Calculated properties

At the DFT (r2SCAN) level, La4Hf2O (I4/mmm) shows a volume of the unit cell of 413.9 Å³ and a number of formula units Z of 2. At the PET-OMat-S (machine-learned potential) level, Zr5Ru (C2/m) shows a volume of the unit cell of 255.0 Å³ and a number of atoms in the cell of 12. According to r2SCAN+rVV10, La2Yb2Te5 (Pnma) has a volume of the unit cell of 1209 Å³ and a number of formula units Z of 4. At the DFT (r2SCAN) level, PuRh3 (R-3m) (remark: doubtful: a missing or small moment may come from starting with too little spin, or none) shows a volume of the unit cell (hexagonal axes) of 187.6 Å³ and a number of atoms in the cell of 12. According to MACE-MPA-0+D3(BJ) (machine-learned potential), BiAlSe3 (R3m) has a volume of the unit cell (hexagonal axes) of 365.9 Å³ and a number of atoms in the cell of 15. At the DFT (r2SCAN) level, In3GaAl2As2Sb4 (C2) shows a volume of the unit cell (24 atoms) of 575.6 Å³. According to DFT (r2SCAN), Gd2BiO2 (I4/mmm) has a volume of the unit cell of 208.4 Å³ and a number of formula units Z of 2. At the DFT (PBEsol) level, Hf4CoNi3Ge4 (I-42m) shows a volume of the unit cell (24 atoms) of 360.8 Å³. At the DFT (PBEsol) level, CuAsTe2 (R-3m) shows a volume of the unit cell (hexagonal axes, Z = 3) of 267.0 Å³. According to r2SCAN+U, Mg9HfV3O14 (Pm) has a volume of the unit cell of 538.4 Å³ and a number of atoms in the cell of 54. At the DFT (r2SCAN) level, La2PdCu3 (Fmmm) shows a volume of the unit cell (48 atoms) of 1009 Å³. According to HSE12s, LaYSeP (R3m) has a volume of the unit cell (hexagonal axes, Z = 3) of 305.9 Å³. At the DFT-LDA level, Y2LiSi2 (P4/mbm) shows a volume of the unit cell of 202.7 Å³ and a number of atoms in the cell of 10. At the DFT (r2SCAN) level, Hg2Cd3S4Te (R3m) shows a volume of the unit cell (hexagonal axes) of 823.7 Å³, a number of formula units Z of 3 and a volume per atom of 27.46 Å³. According to optB88-vdW, Ga3AsBi2 (I-4m2) has a volume of the unit cell of 367.4 Å³ and a number of atoms in the cell of 12. According to PET-MAD-S 1.6 (machine-learned potential), Zr3GeO8 (Pmmm) has a volume of the unit cell of 144.5 Å³ and a number of atoms in the cell of 12. At the MACE-MPA-0 (machine-learned potential) level, NaRhSe2 (R-3m) shows a volume of the unit cell (hexagonal axes) of 253.6 Å³ and a number of formula units Z of 3. At the Stillinger-Weber (force field) level, Cd4ZnS2Se3 (Imm2) shows a volume of the unit cell of 509.5 Å³ and a number of atoms in the cell of 20. At the DFT (r2SCAN) level, Cu4AgAl (C2/m) shows a volume of the unit cell (Z = 2) of 154.8 Å³. At the DFT (PBEsol) level, AlBNP (P3m1) shows a volume of the unit cell (4 atoms) of 45.74 Å³. According to DFT (r2SCAN), RbCu3Br4 (P2) has a volume of the unit cell (8 atoms) of 226.7 Å³. According to r2SCAN+rVV10, Sb2TeSe2 (P2_1/c) has a volume of the unit cell of 609.4 Å³ and a number of atoms in the cell of 20. According to r2SCANh, diamond-cubic Ge (Fd-3m) has a volume of the unit cell of 181.0 Å³ and a number of atoms in the cell of 8. According to DFT-LDA, AlNbPt2 (P4/mmm) has a volume of the unit cell (Z = 1) of 58.88 Å³. At the DFT (PBEsol) level, NiAuSn4 (P4/mmm) shows a volume of the unit cell (Z = 1) of 133.8 Å³ and a volume per atom of 22.30 Å³. At the vdW-DF-cx level, K2Cs2SSe (P4mm) shows a volume of the unit cell (6 atoms) of 228.9 Å³. At the AM05 level, NaBr (P4_2/mnm) shows a volume of the unit cell of 305.2 Å³ and a number of formula units Z of 4. According to HSE06+D3, BiSb3S2Te4 (Pm) has a volume of the unit cell (Z = 1) of 311.1 Å³. At the r2SCAN+rVV10 level, Pb2SnS4 (Cmmm) shows a volume of the unit cell (Z = 2) of 392.4 Å³ and a volume per atom of 28.03 Å³. At the DFT-LDA level, RuCoNiSi6 (Imm2) shows a volume of the unit cell of 237.3 Å³, a number of atoms in the cell of 18 and a volume per atom of 13.18 Å³. According to AM05, Ba2V4Te3O18 (C2/c) has a volume of the unit cell of 1670 Å³, a number of formula units Z of 4 and a volume per atom of 15.46 Å³. According to WC, AgInGeS4 (I-4) has a volume of the unit cell (Z = 2) of 333.7 Å³.